First-principles data

[r2SCAN+U] Tl3SnV2F9 (P-3m1, trigonal): principal component of the electric field gradient at the tin site = -2.46 ×10²¹ V/m², η of the EFG at Sn = 0.00, principal component of the electric field gradient at the vanadium site = 0.20 ×10²¹ V/m², η of the EFG at V = 0.00, magnitude of e²qQ/h at the V site = 0.253 MHz, highest nuclear quadrupole resonance frequency of vanadium = 0.054 MHz
[r2SCAN+rVV10] Cs3Sr2NpSe6 (C2/m, monoclinic): principal component of the electric field gradient at the strontium site = 2.37 ×10²¹ V/m², η of the EFG at Sr = 0.24, magnitude of e²qQ/h at the Sr site = 17.5 MHz, highest nuclear quadrupole resonance frequency of strontium = 2.90 MHz
[r2SCAN+rVV10] UBr2Cl2 (C2/m): principal component of the electric field gradient at the chlorine site = 4.65 ×10²¹ V/m², η of the EFG at Cl = 0.70, magnitude of e²qQ/h at the Cl site = 9.19 MHz, highest nuclear quadrupole resonance frequency of chlorine = 4.95 MHz
[DFT-r2SCAN] GdNpPO (Pmc2_1, orthorhombic): principal component of the electric field gradient at the gadolinium site = 17.8 ×10²¹ V/m², η of the EFG at Gd = 0.53, magnitude of e²qQ/h at the Gd site = 546 MHz, highest nuclear quadrupole resonance frequency of gadolinium = 285 MHz, principal component of the electric field gradient at the phosphorus site = 0.60 ×10²¹ V/m², η of the EFG at P = 0.65